DFT results

LaY2Pd4Ga2 (space group C2/m) / r²SCAN / permittivity at 633 nm (ε1) -6.0 / permittivity at 633 nm (ε2) 11
MgCo5P8O28 (space group P1, triclinic) / r2SCAN+U / mean Bader basin volume (Mg) 5.1 Å³ / mean Bader basin volume (Co) 8.6 Å³ / mean Bader basin volume (P) 2.8 Å³ / mean Bader basin volume (O) 14.9 Å³
Pb2OClF (space group Cmme, orthorhombic) / r²SCAN / energy above hull 0.0 meV/atom / cohesive energy 3.90 eV/atom / density 7.65 g/cm³ / formation energy with spin-orbit coupling -1.652 eV/atom
Mo2N (space group R-3m, rhombohedral) / HISS / lowest optical phonon at the zone centre (negative if imaginary) 123.7 cm⁻¹